Calculated properties

## uranium molybdenum carbide (UMoC2) [#62]
r2SCAN results
unit cell volume: 202.9 Å³
number of formula units Z: 4

## ordered Ga0.5In0.5Sb [#156]
SevenNet-l3i5 (machine-learned potential) results
unit cell volume (4 atoms): 133.0 Å³

## TiSi3O8 [#5]
MACE-MPA-0 (machine-learned potential) results
unit cell volume (Z = 2): 412.4 Å³

## RuCoNi [C2/m]
r2SCAN results
unit cell volume (12 atoms): 141.6 Å³
volume per atom: 11.80 Å³